Calculated properties

r²SCAN predicts that Zr₂GaCS₂ [P3̄m1, No. 164] has a modulus of rigidity (G) of 63 GPa and an E-modulus of 149 GPa.

r2SCAN+rVV10 predicts that Pt (001)/TiO2-terminated SrTiO₃ (001) has a metal–substrate distance of 2.10 angstrom.

r²SCAN gives BiCuW2O8 [P-1] a stiffness matrix element C24 of 2.2 GPa, a stiffness matrix element C25 of 10.1 GPa, a stiffness matrix element C26 of -38.7 GPa, a stiffness matrix element C34 of 8.5 GPa, a stiffness matrix element C35 of -13.8 GPa and a stiffness matrix element C36 of -20.1 GPa.

r²SCAN gives TlC₃H₂Se [P1̄, No. 2] a stiffness matrix element C45 of 0.9 GPa, a stiffness matrix element C46 of 0.9 GPa and a stiffness matrix element C56 of -1.2 GPa.

r2SCAN+U gives Mo₂ZnO₇ [P4̄2₁m, No. 113] (no spin) a calculated E_g (direct) of 3.70 eV.

r²SCAN gives a (001)-oriented PbF₃ surface [Fm3̄m, No. 225] (13.5 Å film) a surface ionization energy of 8.53 eV.

r²SCAN gives Al₃PtSc₂ [P6₃/mmc, No. 194] an interband contribution to ε_2 at 0.5 eV of 55, an interband contribution to ε_2 at 0.75 eV of 47, an interband contribution to ε_2 at 1 eV of 28, an interband contribution to ε_2 at 1.25 eV of 24, an interband contribution to ε_2 at 1.5 eV of 25 and an interband contribution to ε_2 at 2 eV of 20.

r²SCAN gives V₄Hf₂Si₃C₃ [C2/c, No. 15] a mean atomic volume of 12.2 A^3/atom.

r²SCAN gives AgCuIrMg₃Y₃ [P6̄, No. 174] a stiffness matrix element C11 of 89.8 GPa, a stiffness matrix element C12 of 44.9 GPa, a stiffness matrix element C13 of 61.1 GPa, a stiffness matrix element C33 of 91.7 GPa and a stiffness matrix element C44 of 31.2 GPa.

r²SCAN gives CuLa₃Ge₃ [Imm2, No. 44] a ΔH_f of -0.83 eV per atom.

r²SCAN predicts that Ga₂Pd₈Mg [C2/m, No. 12] has a Bader volume averaged over Mg sites of 5.5 Å3, a Bader volume averaged over Pd sites of 17.0 Å3 and a Bader volume averaged over Ga sites of 11.3 Å3.

LAK predicts that KNaSr2Cl6 [R3] (+0.75% uniaxial strain along [11-20]) has a calculated band gap of 5.82 eV.